Compound & Symmetry & Theory & Volume of the unit cell [Å³] & Number of formula units Z & Volume per atom [Å³] \\
\hline
Ga$_{3}$YN$_{4}$ & P$\bar{4}$3m, cubic & PET-OMat-S (machine-learned potential) & 106.7 & 1 & 13.34 \\